First-principles data

HfZr3Ru4Co16 (P-43m) by PBEsol+DMFT → electronic heat capacity coefficient γ 326.4 mJ/(mol K²)
CdRh2In (Fm-3m) by PBEsol+DMFT → electronic heat capacity coefficient γ 4.304 mJ/(mol K²)
MnCo (Cmmm) by PBEsol+DMFT (remark: not the ground state) → electronic heat capacity coefficient γ 20.86 mJ/(mol K²)
Li3NiH6 (C2/m) by PBEsol+DMFT → electronic heat capacity coefficient γ 4.56 mJ/(mol K²)
RuPdGaAl (F-43m) by PBEsol+DMFT → electronic heat capacity coefficient γ 3.660 mJ/(mol K²)
Zr3Sc5Fe2Co6 (C2) by PBEsol+DMFT → electronic heat capacity coefficient γ 53.02 mJ/(mol K²)
Hf2TiC2 (C2/m) by PBEsol+DMFT → electronic heat capacity coefficient γ 4.720 mJ/(mol K²)
Ti2CoAl (R3m) by PBEsol+DMFT → electronic heat capacity coefficient γ 8.332 mJ/(mol K²)